Compound; Symmetry; Theory; Remark; Result
cubic ZnCo2Mn; Fm-3m; DFT-r2SCAN; -; "cell volume 187.7 Å³; number of formula units Z 4; volume per atom 11.73 Å³"
trigonal Pd3Si2; P-3m1; PET-OMAD-S (machine-learned potential); -; "cell volume 73.82 Å³; number of atoms in the cell 5; volume per atom 14.76 Å³"
trigonal ordered Ga0.5Al0.5N; P3m1; DFT-PBE; -; "cell volume 134.4 Å³; number of atoms in the cell 12"
rhombohedral InGaAs2; R-3m; DFT-PBEsol; -; "cell volume (hexagonal axes) 246.8 Å³; number of formula units Z 3; volume per atom 20.56 Å³"
monoclinic Co3ZrGe2; C2/m; DFT-r2SCAN; -; "cell volume (36 atoms) 499.3 Å³; volume per atom 13.87 Å³"
cubic W4CsO12; Im-3m; DFT-r2SCAN; -; "cell volume 461.4 Å³; number of formula units Z 2"
Ca3SnSe4; P4/mmm; DFT-r2SCAN; -; cell volume (Z = 1) 212.4 Å³
orthorhombic GaIn3As4; Amm2; DFT-HSE06; -; "cell volume 454.1 Å³; number of formula units Z 2"
tetragonal SnNa2BeS4; I-4; PET-OMat-S (machine-learned potential); -; "cell volume 370.0 Å³; number of atoms in the cell 16"
monoclinic CdGeSbP; Cc; r2SCAN+rVV10; -; "cell volume (16 atoms) 420.5 Å³; volume per atom 26.28 Å³"
monoclinic Ta3Ti2Ca4N9; P2/m; DFT-r2SCAN; -; "cell volume 418.7 Å³; number of formula units Z 2; volume per atom 11.63 Å³"
orthorhombic Zn3Be2SSe4; Imm2; DFT-PBEsol; -; "cell volume (20 atoms) 389.4 Å³; volume per atom 19.47 Å³"
cubic MgK2Cl4; Fd-3m; r2SCAN+rVV10; -; "cell volume 1656 Å³; number of formula units Z 8"
monoclinic ordered Sn0.3Ge0.3Si0.4; Cm; GFN1-xTB (tight binding); -; "cell volume 512.6 Å³; number of atoms in the cell 20"
Sc6SbS5; C2/m; DFT-r2SCAN; -; cell volume (Z = 2) 455.0 Å³
trigonal KAsS2; P-3m1; DFT (LDA); -; "cell volume 86.84 Å³; number of atoms in the cell 4; volume per atom 21.71 Å³"
rhombohedral HfZnO3; R-3; r2SCANh; -; "cell volume (hexagonal axes, 30 atoms) 342.7 Å³; volume per atom 11.42 Å³"
cubic InNiZrLi; F-43m; DFT-HSE06; -; cell volume (16 atoms) 250.4 Å³
tetragonal ZrAl2SrO6; I-42m; DFT-r2SCAN; -; "cell volume 202.8 Å³; number of atoms in the cell 20; volume per atom 10.14 Å³"
hexagonal CaBa5; P-62m; PET-OMAD-S (machine-learned potential); -; "cell volume 329.6 Å³; number of atoms in the cell 6; volume per atom 54.93 Å³"
triclinic InTlP2Se6; P-1; revPBE+D3; D3 may have made this false; cell volume (Z = 2) 536.6 Å³
ZnPbAl; P4mm; DFT-PBE; -; cell volume (Z = 1) 69.65 Å³
PbZrF6; Fm-3m; DFT-PBEsol; -; "cell volume 706.9 Å³; number of formula units Z 4; volume per atom 22.09 Å³"
monoclinic CuFe3P4O16; Pm; r2SCAN+U; -; cell volume (Z = 1) 270.5 Å³
monoclinic PuSrNa2Br8; P2/m; r2SCAN+U; -; cell volume (12 atoms) 418.3 Å³
cubic NiRuMnGe; F-43m; MACE-MPA-0 (machine-learned potential); -; "cell volume 210.0 Å³; number of atoms in the cell 16"
monoclinic NbTaO5; P2/m; DFT-PBEsol; -; "cell volume 192.8 Å³; number of formula units Z 2"
tetragonal MgK2GeSe4; I-42m; PET-MAD-S 1.6 (machine-learned potential); -; "cell volume 434.6 Å³; number of atoms in the cell 16; volume per atom 27.17 Å³"
tetragonal ZnFeSrGeAs; P4/nmm; DFT-r2SCAN; -; cell volume (Z = 2) 205.5 Å³
orthorhombic LiNa2S3; Amm2; DFT-PBE; -; "cell volume (Z = 4) 506.8 Å³; volume per atom 21.12 Å³"
monoclinic Ni2PtGeSi2; Pm; PET-OMat-S (machine-learned potential); -; "cell volume 159.6 Å³; number of atoms in the cell 12"
CaLaAuCu; F-43m; DFT-PBEsol; -; cell volume (Z = 4) 373.5 Å³